First-principles data

sinhalite (MgAlBO4) was studied in DFT (r2SCAN), where its ε∞ (r2SCAN) equals 2.82.

Within DFT (r2SCAN), hexagonal Sc3NiPd2Ga3 [P-62m, #189] is found to have a shear modulus G of 39.6 GPa, an E of 107 GPa, a Poisson's coefficient ν of 0.35, a ρ_calc of 6.86 g/cm3, an incompressibility K of 117 GPa and an A^U of 1.2.